Computed values

At the r²SCAN + spin-orbit coupling level, p-type conduction in Ba₃LaScS₆ (R3̄c) shows a thermoelectric power (TEP) at 900 K with doping of 1e+18 per cubic centimetre of 797 uV/K, a thermoelectric power (TEP) at 900 K with doping of 1e+19 per cubic centimetre of 599 uV/K, a thermoelectric power (TEP) at 900 K with doping of 1e+20 per cubic centimetre of 401 uV/K and a thermoelectric power (TEP) at 900 K with doping of 1e+21 per cubic centimetre of 207 uV/K.
According to HSE06 + spin-orbit coupling, electrons as charge carriers in RbSbBrF₃ (P1̄) has a thermoelectric power (TEP) at 900 K with doping of 1e+18 per cubic centimetre of -664 uV/K, a thermoelectric power (TEP) at 900 K with doping of 1e+19 per cubic centimetre of -466 uV/K, a thermoelectric power (TEP) at 900 K with doping of 1e+20 per cubic centimetre of -273 uV/K and a thermoelectric power (TEP) at 900 K with doping of 1e+21 per cubic centimetre of -103 uV/K.
At the r²SCAN + spin-orbit coupling level, electrons as charge carriers in Ag₂HgSiTeSe₃ (Cm) (remark: The undoped crystal's own electrons and holes change the coefficient by 10 μV/K or more up to 10¹⁸ per cm³ at 600 K and up to 10¹⁹ at 900 K, and the second set's often at heavier doping and lower temperature too. Those values hang on the gap, and on giving electrons and holes the same relaxation time. r2SCAN usually makes a gap too narrow. HSE06 gives these bands a gap of 0.81 eV) shows a thermoelectric power (TEP) at 900 K with doping of 1e+18 per cubic centimetre of -142 uV/K, a thermoelectric power (TEP) at 900 K with doping of 1e+19 per cubic centimetre of -182 uV/K and a thermoelectric power (TEP) at 900 K with doping of 1e+20 per cubic centimetre of -134 uV/K.
According to r²SCAN + spin-orbit coupling, p-type conduction in Sr₂Pb (Pnma) (remark: The undoped crystal's own electrons and holes change the coefficient by 10 μV/K or more up to 10¹⁹ per cm³ at 600 K and up to 10²⁰ at 900 K, and the second set's often at heavier doping and lower temperature too. Those values, of which some even have their sign reversed, hang on the gap, and on giving electrons and holes the same relaxation time. r2SCAN usually makes a gap too narrow. HSE06 gives these bands a gap of 0.12 eV) has a thermoelectric power (TEP) at 900 K with doping of 1e+18 per cubic centimetre of -183 uV/K, a thermoelectric power (TEP) at 900 K with doping of 1e+19 per cubic centimetre of -76 uV/K, a thermoelectric power (TEP) at 900 K with doping of 1e+20 per cubic centimetre of 204 uV/K and a thermoelectric power (TEP) at 900 K with doping of 1e+21 per cubic centimetre of 90 uV/K.
At the HSE06 + spin-orbit coupling level, electrons as charge carriers in AuGaSe₂ (P4₂/m) shows a thermoelectric power (TEP) at 900 K with doping of 1e+18 per cubic centimetre of -653 uV/K, a thermoelectric power (TEP) at 900 K with doping of 1e+19 per cubic centimetre of -455 uV/K, a thermoelectric power (TEP) at 900 K with doping of 1e+20 per cubic centimetre of -267 uV/K and a thermoelectric power (TEP) at 900 K with doping of 1e+21 per cubic centimetre of -115 uV/K.
At the r²SCAN + spin-orbit coupling level, p-type conduction in LuAP (Imma) shows a thermoelectric power (TEP) at 900 K with doping of 1e+18 per cubic centimetre of 827 uV/K, a thermoelectric power (TEP) at 900 K with doping of 1e+19 per cubic centimetre of 628 uV/K, a thermoelectric power (TEP) at 900 K with doping of 1e+20 per cubic centimetre of 431 uV/K and a thermoelectric power (TEP) at 900 K with doping of 1e+21 per cubic centimetre of 239 uV/K.
According to HSE06 + spin-orbit coupling, electrons as charge carriers in AgNb₃O₈ (Ibam) has a thermoelectric power (TEP) at 900 K with doping of 1e+18 per cubic centimetre of -724 uV/K, a thermoelectric power (TEP) at 900 K with doping of 1e+19 per cubic centimetre of -526 uV/K, a thermoelectric power (TEP) at 900 K with doping of 1e+20 per cubic centimetre of -328 uV/K and a thermoelectric power (TEP) at 900 K with doping of 1e+21 per cubic centimetre of -136 uV/K.
At the HSE06 + spin-orbit coupling level, p-type conduction in brucite magnesium hydroxide shows a thermoelectric power (TEP) at 900 K with doping of 1e+18 per cubic centimetre of 882 uV/K, a thermoelectric power (TEP) at 900 K with doping of 1e+19 per cubic centimetre of 684 uV/K, a thermoelectric power (TEP) at 900 K with doping of 1e+20 per cubic centimetre of 486 uV/K and a thermoelectric power (TEP) at 900 K with doping of 1e+21 per cubic centimetre of 289 uV/K.